DFT results

As2S3 (R-3m) | r²SCAN+rVV10 | distance to the convex hull 100 meV per atom | cohesion energy 3.14 eV/atom | density 4.01 g/cc [experiment: As2S3 (auripigment (orpiment), P21/c): density = 3.49 g/cm³; As2S3 (phase not stated): cohesive energy = 3.32 eV per atom (heats of formation)]
CoTi2Te4 (C2/m) | r²SCAN | calculated electronic band gap Eg with SOC included 0.00 eV
orthorhombic MgY2Al (Immm) | r²SCAN | atomic volume 25.0 A^3/atom
orthorhombic YScPdAu (Amm2) | r²SCAN | ρ × λ (worst axis) 23.0 ×10⁻¹⁶ Ω m²
triclinic Ba2CuMgSb2F14 (P-1) | r²SCAN+U | distance to the convex hull 78 meV per atom | density 4.78 g/cc | E_form (SOC) -3.079 eV/atom
hexagonal Zr5CuBi3(11-20) surface (P6_3/mcm), terminated by Zr over 2 Bi | r²SCAN | mean of the two principal surface stresses (tension positive) 1.7 N/m
tetragonal MgRuGe4 (I4/mcm) | r²SCAN | E_form -0.15 eV/atom
pseudowollastonite-type BaGeO3, antimony substituting for germanium, 8f site at (0.12, 0.46, 0.25) | DD-RSH-CAM | E(1+/0) - E_VBM 5.07 eV | E_CBM - E(1+/0) 2.67 eV | E(0/1-) - E_VBM 5.24 eV | E_CBM - E(0/1-) 2.51 eV
monoclinic Zr8Co2Ni (C2/m) | r²SCAN | plasma frequency 1.93 eV | RMS Fermi velocity 1.92 ×10⁵ m/s | bulk resistivity × electron mean free path 27.6 ×10⁻¹⁶ Ω m² | lowest free-carrier plasma energy 1.67 eV | largest intraband plasma frequency 2.09 eV | figure of merit ρλ along the optimal transport axis 24.3 ×10⁻¹⁶ Ω m²
wurtzite InP (P6_3mc) | HSE06 | G_VRH 35.61 GPa | polycrystalline Young's modulus (Hill) 90.76 GPa | elastic stiffness c11 117.6 GPa | elastic stiffness c12 46.17 GPa | elastic stiffness c13 34.64 GPa | elastic stiffness c33 137.5 GPa [experiment: InP (F-43m): shear modulus = 34 GPa, Young's modulus = 89 GPa]
tetragonal Sr4Se3S (P4/mmm), missing strontium atom, Wyckoff site 1b, x = 0, y = 0, z = 0.5 | r²SCAN+rVV10 with HSE06 band edges | E(1-/2-) - E_VBM 0.96 eV | E_CBM - E(1-/2-) 2.14 eV
orthorhombic NaBiHf2O6 (Imm2) | HSE06 | calculated direct gap Eg^dir 4.60 eV | density 8.60 g/cc
rhombohedral K2Pb(SeO3)2 (R-3m) | r²SCAN shifted to the HSE06 gap + SOC | energy at which direct absorption first reaches 1 per micrometre 4.48 eV | calculated E_onset − Eg 0.44 eV | energy at which direct absorption first reaches 10 per micrometre 4.48 eV | direct absorption coefficient at 589 nm 0.00 per μm | photovoltaic efficiency limit of a 0.5 μm film from direct optical transitions 0.0 %
rock-salt CsF | r²SCAN | highest LO frequency of the IR-active modes 238 cm^-1 [experiment: zone-centre LO phonon = 245 cm⁻¹ (rock salt)]
tetragonal ZrTaSb (I4/mmm) | r²SCAN | shear modulus 47 GPa | elastic modulus 128 GPa
orthorhombic Cu2In4SbPTe4 (C222) | BEEF-vdW | E_form -0.22 eV/atom
La3Ni4In2 (C2/m) | r²SCAN | K0 78 GPa
tetragonal Zr2TiO6 (P4_2/mnm) | r²SCAN (remark: without LO-TO splitting) | highest optical phonon frequency at Γ 790 cm^-1
tetragonal La2ScCu3Ge4 (P-4m2) | r²SCAN | Cu 3d electron count per atom (filled states) 9.7 | Cu 3d-band center vs. EF (occupied states) -3.38 eV | Ge 4s electron count per atom (filled states) 1.4 | Ge 4s-band center vs. EF (occupied states) -8.55 eV | Ge 4p electron count per atom (filled states) 3.1 | Ge 4p-band center vs. EF (occupied states) -2.69 eV
tetragonal Hg2SnGeP4 (I-4) | PET-MAD-S 1.6 (machine-learned potential) | lowest q = 0 optical phonon frequency ν_opt (minus sign if imaginary) 41.13 cm^-1
orthorhombic Sr2SnS3F2 (Pnma) | r²SCAN | calculated SOC-corrected minimum direct gap 2.52 eV
alpha-GaGeTe | r²SCAN | density 5.20 g/cc | ΔE vs. competing phases -4 meV per atom | cohesion energy 3.29 eV/atom [experiment: density = 5.3 g/cm³ (rhombohedral, directly measured, below X-ray density)]
V2CrNi9 (P4/mmm) | r²SCAN | stiffness coefficient c11 312 GPa | stiffness coefficient c12 169 GPa | stiffness coefficient c13 175 GPa | stiffness coefficient c33 306 GPa | stiffness coefficient c44 141 GPa | stiffness coefficient c66 146 GPa
triclinic C18H42N4O4 (P-1) | r²SCAN+rVV10 | stiffness coefficient c24 -16.2 GPa | stiffness coefficient c25 9.7 GPa | stiffness coefficient c26 -14.2 GPa | stiffness coefficient c34 -4.3 GPa | stiffness coefficient c35 1.7 GPa | stiffness coefficient c36 -4.8 GPa
monoclinic Cu2Au2Zn7 (C2/m) | r²SCAN | density of states at the Fermi level with spin-orbit coupling 0.20 per eV per atom
Mg7In2Ga (P3m1) | r²SCAN | ρ × λ (worst axis) 23.6 ×10⁻¹⁶ Ω m²
cubic ZrCoBi (F-43m), free holes | r²SCAN + SOC (remark: The undoped crystal's own electrons and holes change the coefficient by 10 μV/K or more up to 10¹⁹ per cm³ at 900 K, and the second set's often at heavier doping and lower temperature too. Those values hang on the gap, and on giving electrons and holes the same relaxation time. HSE06 gives these bands a gap of 1.24 eV) | (PF/τ)_max (300 K) 38 ×10¹⁰ W/(m K² s) | (PF/τ)_max (600 K) 95 ×10¹⁰ W/(m K² s) | (PF/τ)_max (900 K) 130 ×10¹⁰ W/(m K² s)
tetragonal CaHfGa (P4/nmm) | PBEsol | density 6.566 g/cc | mean nearest-neighbour distance 2.893 Å | lattice parameter along the a axis 4.444 Å | unit cell dimension c 7.385 Å | ⟨d⟩ from the Hf site to its 4 NNs 2.778 Å
Zn3Mo2O9 (P21/m), As substituting for O (site 7 of 7), 1 in 18 | r²SCAN+rVV10 | calculated electronic gap between occupied and empty levels 0.814 eV
orthorhombic Ba7ZrCa4Au4 (Fmm2), dopants close together | HSE06 | N(E) within ~0.4 eV of EF 0.829 states/eV per atom
rhombohedral ScSbSe3 (R3m) | r²SCAN+rVV10 | layer strain upon isolation from the bulk 0.3 % | d_interlayer (bulk) 9.50 Å | closest interlayer contact distance 3.70 Å
monoclinic La2WO6 (P2/c) | r²SCAN | La 5d electron count per atom (filled states) 1.1 | DOS-weighted average of E − E_VBM over occupied La 5d states -2.51 eV | La 4f electron count per atom (filled states) 0.2 | DOS-weighted average of E − E_VBM over occupied La 4f states -1.39 eV | W 5d electron count per atom (filled states) 3.0 | DOS-weighted average of E − E_VBM over occupied W 5d states -3.99 eV